Calculated properties

Within SCAN, zincblende MgSe is found to have a volume of the unit cell of 209.6 Å³ and a number of formula units Z of 4.